Formula; Space group; Case; measured; Method; Remark; Computed band gap [eV]
AgBaSeF; #129; -; -; DFT-HSE06; -; 2.3
Ga7P2AsSb4; #160; -; -; r2SCAN0; -; 0.8
Mn2P2O7 (manganese(II) pyrophosphate); #14; -; -; DFT-HSE06; -; 5.1
rhombohedral perovskite cesium germanium triiodide; -; -; band gap = 1.63 eV; DFT-PBEsol; doubtful: the k-mesh, or the interpolation on it, may be too coarse; 0.7
Al2SrBa2N4; #69; -; -; DFT-r2SCAN; -; 0.3
AuSc2Ag; #225; -; -; DFT-PBEsol; -; 0.0
Y4La; #87; -; -; DFT-r2SCAN; -; 0.0
C7H7IN2Se; #2; at p = 2 GPa; -; HSE06+D3; -; 3.7
Bi2Dy2Nd2O8BrCl; #99; -; -; DFT-r2SCAN; 4f levels left out; 2.1
ScAl3 (scandium trialuminide); #166; -; -; DFT-r2SCAN; -; 0.0
MnV3Zn2O8; #166; ε_biax = +1.5% in the (0001) plane; -; DFT-HSE06; -; 0.0
Cs4AuCuAs2; C2/m; +1.5% uniaxial strain along [100], other dimensions held; -; HISS; -; 1.7